Pt$_3$Se$_4$ (space group R$\bar{3}$m, #166)
functional: r²SCAN+rVV10
conventional cell volume (hexagonal axes, 21 atoms): 419.8 Å³

ordered TiTa$_{0.5}$Nb$_{0.5}$Ge (space group P$\bar{4}$m2, #115)
functional: HSE06
unit-cell volume (6 atoms): 101.1 Å³